PbCuPuS3 (P21/m) by r2SCAN -> principal EFG component Vzz at the Pb site -10.2 ×10²¹ V/m², EFG asymmetry parameter η at the Pb site 0.32, principal EFG component Vzz at the Cu site -1.16 ×10²¹ V/m², EFG asymmetry parameter η at the Cu site 0.64, Cu quadrupolar coupling constant CQ (absolute value) 6.15 MHz, highest Cu NQR frequency 3.28 MHz
lanarkite-type Pb2O(SeO4) by r2SCAN -> principal EFG component Vzz at the Se site -0.84 ×10²¹ V/m², EFG asymmetry parameter η at the Se site 0.61
PbPmInBr6 (P-31c) by r2SCAN+rVV10 -> principal EFG component Vzz at the Br site -11.3 ×10²¹ V/m², EFG asymmetry parameter η at the Br site 0.49, Br quadrupolar coupling constant CQ (absolute value) 84.5 MHz, highest Br NQR frequency 43.9 MHz
Na2H2P2O6·6H2O (C2/c) by r2SCAN+rVV10 -> principal EFG component Vzz at the Na site -0.44 ×10²¹ V/m², EFG asymmetry parameter η at the Na site 0.86, Na quadrupolar coupling constant CQ (absolute value) 1.10 MHz, highest Na NQR frequency 0.613 MHz, principal EFG component Vzz at the P site 3.78 ×10²¹ V/m², EFG asymmetry parameter η at the P site 0.15
CrMn2 (P63/mmc) by r2SCAN -> principal EFG component Vzz at the Cr site 0.75 ×10²¹ V/m², EFG asymmetry parameter η at the Cr site 0.84, Cr quadrupolar coupling constant CQ (absolute value) 2.72 MHz, highest Cr NQR frequency 1.51 MHz
CaAg2NpCl8 (P2/m) by r2SCAN+rVV10 -> principal EFG component Vzz at the Ag site 5.09 ×10²¹ V/m², EFG asymmetry parameter η at the Ag site 0.04, principal EFG component Vzz at the Ca site -3.50 ×10²¹ V/m², EFG asymmetry parameter η at the Ca site 0.42, Ca quadrupolar coupling constant CQ (absolute value) 3.46 MHz, highest Ca NQR frequency 0.727 MHz
CsKLiI3 (Cmcm) by r2SCAN+rVV10 -> principal EFG component Vzz at the Cs site 0.58 ×10²¹ V/m², EFG asymmetry parameter η at the Cs site 0.71, Cs quadrupolar coupling constant CQ (absolute value) 0.048 MHz, highest Cs NQR frequency 0.010 MHz, principal EFG component Vzz at the K site -0.47 ×10²¹ V/m², EFG asymmetry parameter η at the K site 0.33
Nb6InBi (Pm-3) by r2SCAN -> principal EFG component Vzz at the Nb site -4.57 ×10²¹ V/m², EFG asymmetry parameter η at the Nb site 0.69, Nb quadrupolar coupling constant CQ (absolute value) 35.4 MHz, highest Nb NQR frequency 5.66 MHz, principal EFG component Vzz at the In site 0.00 ×10²¹ V/m², principal EFG component Vzz at the Bi site 0.00 ×10²¹ V/m²
La3Pd2Al7 (R-3m) by r2SCAN -> principal EFG component Vzz at the Pd site -2.31 ×10²¹ V/m², EFG asymmetry parameter η at the Pd site 0.00, Pd quadrupolar coupling constant CQ (absolute value) 36.8 MHz, highest Pd NQR frequency 11.1 MHz
MgHf4N5 (I4/m) by r2SCAN -> principal EFG component Vzz at the Mg site -0.22 ×10²¹ V/m², EFG asymmetry parameter η at the Mg site 0.00, Mg quadrupolar coupling constant CQ (absolute value) 1.08 MHz, highest Mg NQR frequency 0.324 MHz, principal EFG component Vzz at the Hf site 2.96 ×10²¹ V/m², EFG asymmetry parameter η at the Hf site 0.52
Mn2FeZnN (P4/mmm) by r2SCAN -> principal EFG component Vzz at the Zn site -0.68 ×10²¹ V/m², EFG asymmetry parameter η at the Zn site 0.49, Zn quadrupolar coupling constant CQ (absolute value) 2.01 MHz, highest Zn NQR frequency 0.578 MHz, principal EFG component Vzz at the N site 1.09 ×10²¹ V/m², EFG asymmetry parameter η at the N site 0.52
Mn4SiO4(TeO3)Br2 (P21/m) by r2SCAN+U+rVV10 -> principal EFG component Vzz at the Si site -0.86 ×10²¹ V/m², EFG asymmetry parameter η at the Si site 0.87, principal EFG component Vzz at the Te site -44.0 ×10²¹ V/m², EFG asymmetry parameter η at the Te site 0.01
YRh2Ga5 (Immm) by r2SCAN -> principal EFG component Vzz at the Y site 9.09 ×10²¹ V/m², EFG asymmetry parameter η at the Y site 0.17, principal EFG component Vzz at the Rh site -4.24 ×10²¹ V/m², EFG asymmetry parameter η at the Rh site 0.06
CaRhIrP2 (P3221) by r2SCAN -> principal EFG component Vzz at the P site -3.41 ×10²¹ V/m², EFG asymmetry parameter η at the P site 0.45
TlPdPS4 (I4/mcm) by r2SCAN+rVV10 -> principal EFG component Vzz at the Tl site 8.52 ×10²¹ V/m², EFG asymmetry parameter η at the Tl site 0.00, principal EFG component Vzz at the P site -1.30 ×10²¹ V/m², EFG asymmetry parameter η at the P site 0.00, principal EFG component Vzz at the S site 14.4 ×10²¹ V/m², EFG asymmetry parameter η at the S site 0.86
Pt2FeAl (Pmmm) by r2SCAN -> principal EFG component Vzz at the Fe site -4.69 ×10²¹ V/m², EFG asymmetry parameter η at the Fe site 0.26, principal EFG component Vzz at the Al site 0.66 ×10²¹ V/m², EFG asymmetry parameter η at the Al site 0.06, Al quadrupolar coupling constant CQ (absolute value) 2.33 MHz, highest Al NQR frequency 0.699 MHz